According to r2SCAN, harmonic, at constant volume, tetragonal MoGeSi (P4/nmm, no. 129) has a lattice specific heat at 298 K in the harmonic approximation (r2SCAN) of 65.1 J/(mol K). According to r2SCAN, harmonic, at constant volume, apatite-type Pb3Y2Si3O12 (element: Pb) has a lattice specific heat at 298 K in the harmonic approximation (r2SCAN) of 364 J/(mol K). According to r2SCAN, harmonic, at constant volume, monoclinic MgScAlO4 (P21/m, no. 11) has a lattice specific heat at 298 K in the harmonic approximation (r2SCAN) of 122.5 J/(mol K). At the r2SCAN, harmonic, at constant volume level, orthorhombic La2GaP (Cmcm, no. 63) shows a lattice specific heat at 298 K in the harmonic approximation (r2SCAN) of 95.6 J/(mol K).